{"formula": "Ga9 Ho3 Pd2", "sg": "Immm", "xc": "r2SCAN", "mean Bader basin volume (Ho) [Å³]": 16.5, "mean Bader basin volume (Pd) [Å³]": 19.6, "mean Bader basin volume (Ga) [Å³]": 17.7}
{"formula": "In2 O4 Sr1", "sg": "Fd-3m", "xc": "r2SCAN", "electron density of states mass [m_e]": 0.31, "effective density of conduction states at 300 K [per cm³]": 4.3e+18, "distance to the next conduction band [eV]": 3.77, "hole mass [m_e]": 4.5, "hole density of states mass [m_e]": 17, "effective density of valence states at 300 K [per cm³]": 1.7e+21}
{"formula": "Mo1 O6 Ta1 V1", "sg": "P-31c", "xc": "HSE06", "computed least direct gap [eV]": 1.10}
{"formula": "Hf1 Pt1 Zr2", "sg": "P4/mmm", "xc": "r2SCAN", "quadrupole coupling size (Zr) [MHz]": 7.87, "highest NQR line (Zr) [MHz]": 2.36}
{"formula": "Ag2 F8 Zn3", "sg": "C2/m", "xc": "r2SCAN", "field gradient Vzz (Ag) [×10²¹ V/m²]": 3.40, "field gradient's asymmetry (Ag)": 0.53}
{"formula": "SiC:H glass (32 at.% Si, 63 at.% C and 5 at.% H, density 2.462 g/cm³)", "xc": "r2SCAN+rVV10", "remark": "a learned potential made the glass", "Cahill-Pohl minimum thermal conductivity at 300 K [W/(m K)]": 1.6, "Cahill-Pohl minimum thermal conductivity at high temperature [W/(m K)]": 2.4, "longitudinal speed of sound [km/s]": 9.95, "transverse speed of sound [km/s]": 5.82}
{"formula": "P63/mcm Ta5N6 (10-12) on P-6m2 WC (11-20)", "xc": "r2SCAN+rVV10", "work of separation [J/m²]": 3.45, "shortest distance across [Å]": 2.09, "contact potential [eV]": -1.36}
{"formula": "Al4 Fe7 Zn1", "sg": "P-3m1", "xc": "r2SCAN", "energy above hull [meV/atom]": 59, "cohesive energy [eV/atom]": 4.19, "density [g/cm³]": 6.22}